Calculated properties

orthorhombic Ba3NbF10 in No. 63
functional: r²SCAN
conduction-band density-of-states effective mass: 5.2 m_e
conduction band effective density of states Nc at 300 K: 3e+20 per cm³
energy offset of the next same-spin conduction band: 0.00 eV
energy separation to the opposite-spin conduction band minimum: 0.30 eV
hole DOS mass mdh: 20 m_e
effective density of states for holes at T = 300 K: 2.2e+21 per cm³

monoclinic K2TlPdF6 in No. 12
functional: r²SCAN
conduction-band density-of-states effective mass: 4.8 m_e
conduction band effective density of states Nc at 300 K: 2.6e+20 per cm³
energy offset of the next same-spin conduction band: 0.47 eV
hole mass: 1.9 m_e
hole DOS mass mdh: 1.8 m_e
effective density of states for holes at T = 300 K: 6.2e+19 per cm³

cubic C14H24Cl12MnN8Nb6 in No. 225
functional: r2SCAN+rVV10
conduction-band density-of-states effective mass: 16 m_e
conduction band effective density of states Nc at 300 K: 1.6e+21 per cm³
energy offset of the next same-spin conduction band: 0.00 eV
energy separation to the opposite-spin conduction band minimum: 0.01 eV
hole mass: 10 m_e
hole DOS mass mdh: 5.1 m_e

GeSb2Te4 in R3m
functional: r2SCAN+rVV10
conduction-band density-of-states effective mass: 1.3 m_e
conduction band effective density of states Nc at 300 K: 3.7e+19 per cm³
energy separation to the next conduction band: 0.00 eV
hole mass: 0.24 m_e
hole DOS mass mdh: 0.53 m_e
effective density of states for holes at T = 300 K: 9.6e+18 per cm³

triclinic C10H8N2O in No. 2
functional: r2SCAN+rVV10
conduction-band density-of-states effective mass: 11 m_e
conduction band effective density of states Nc at 300 K: 9e+20 per cm³
energy separation to the next conduction band: 0.18 eV
hole mass: 6.8 m_e
hole DOS mass mdh: 5.8 m_e
effective density of states for holes at T = 300 K: 3.5e+20 per cm³

tetragonal EuGd(PO4)2 in No. 119
functional: r²SCAN
conduction-band density-of-states effective mass: 13 m_e
conduction band effective density of states Nc at 300 K: 1.1e+21 per cm³
energy separation to the opposite-spin conduction band minimum: 3.82 eV
hole mass: 20 m_e
hole DOS mass mdh: 17 m_e
effective density of states for holes at T = 300 K: 1.8e+21 per cm³

trigonal MgHgSe2 in No. 156
functional: r2SCAN+rVV10
conduction-band density-of-states effective mass: 0.087 m_e
conduction band effective density of states Nc at 300 K: 6.5e+17 per cm³
energy separation to the next conduction band: 3.81 eV
hole mass: 1.6 m_e
hole DOS mass mdh: 3.8 m_e
effective density of states for holes at T = 300 K: 1.9e+20 per cm³

orthorhombic CsSrMoF6 in No. 74
functional: r2SCAN+U
conduction-band density-of-states effective mass: 1.2 m_e
conduction band effective density of states Nc at 300 K: 3.2e+19 per cm³
energy offset of the next same-spin conduction band: 0.78 eV
energy separation to the opposite-spin conduction band minimum: 0.20 eV
hole DOS mass mdh: 22 m_e
effective density of states for holes at T = 300 K: 2.6e+21 per cm³

cubic Ra2ZnIrO6 in No. 225
functional: r²SCAN
conduction-band density-of-states effective mass: 1.7 m_e
conduction band effective density of states Nc at 300 K: 5.3e+19 per cm³
energy offset of the next same-spin conduction band: 0.27 eV
hole mass: 3.1 m_e
hole DOS mass mdh: 7.7 m_e
effective density of states for holes at T = 300 K: 5.4e+20 per cm³

tetragonal TlCdClF2 in No. 99
functional: r2SCAN+rVV10
conduction-band density-of-states effective mass: 0.57 m_e
conduction band effective density of states Nc at 300 K: 1.1e+19 per cm³
energy separation to the next conduction band: 2.83 eV
hole mass: 0.91 m_e
hole DOS mass mdh: 3.5 m_e
effective density of states for holes at T = 300 K: 1.6e+20 per cm³

monoclinic C12H16K2MgN12O16 in No. 12
functional: r2SCAN+rVV10
conduction-band density-of-states effective mass: 4.2 m_e
conduction band effective density of states Nc at 300 K: 2.2e+20 per cm³
energy separation to the next conduction band: 0.04 eV
hole mass: 20 m_e
hole DOS mass mdh: 15 m_e
effective density of states for holes at T = 300 K: 1.5e+21 per cm³

monoclinic Ga2PaCl8 in No. 12
functional: r2SCAN+rVV10
conduction-band density-of-states effective mass: 11 m_e
conduction band effective density of states Nc at 300 K: 9.7e+20 per cm³
energy offset of the next same-spin conduction band: 0.12 eV
energy separation to the opposite-spin conduction band minimum: 0.45 eV
hole DOS mass mdh: 22 m_e
effective density of states for holes at T = 300 K: 2.5e+21 per cm³

cubic LiCu3ZrSe4 in No. 215
functional: r²SCAN
conduction-band density-of-states effective mass: 2.0 m_e
conduction band effective density of states Nc at 300 K: 7.3e+19 per cm³
energy separation to the next conduction band: 0.27 eV
hole mass: 1.1 m_e
hole DOS mass mdh: 2.7 m_e
effective density of states for holes at T = 300 K: 1.1e+20 per cm³

Cu2Sn2Cl7 in C2/m
functional: r2SCAN+rVV10
conduction-band density-of-states effective mass: 8.0 m_e
conduction band effective density of states Nc at 300 K: 5.7e+20 per cm³
energy offset of the next same-spin conduction band: 2.39 eV
hole mass: 2.7 m_e
hole DOS mass mdh: 2.7 m_e
effective density of states for holes at T = 300 K: 1.1e+20 per cm³

Li2ZrSe2S in Immm
functional: r²SCAN
conduction-band density-of-states effective mass: 1.4 m_e
conduction band effective density of states Nc at 300 K: 4.1e+19 per cm³
energy separation to the next conduction band: 0.63 eV
hole mass: 0.37 m_e
hole DOS mass mdh: 0.50 m_e
effective density of states for holes at T = 300 K: 8.9e+18 per cm³

monoclinic La2YInO6 in No. 14
functional: r²SCAN
conduction-band density-of-states effective mass: 0.61 m_e
conduction band effective density of states Nc at 300 K: 1.2e+19 per cm³
energy separation to the next conduction band: 0.24 eV
hole mass: 1.8 m_e
hole DOS mass mdh: 1.9 m_e
effective density of states for holes at T = 300 K: 6.7e+19 per cm³